At the r²SCAN level, Sc8MgC5 in C2/m shows a states at the Fermi level per eV per atom of its element (Sc 3d) of 0.50 and a states at the Fermi level per eV per atom of its element (C 2p) of 0.046.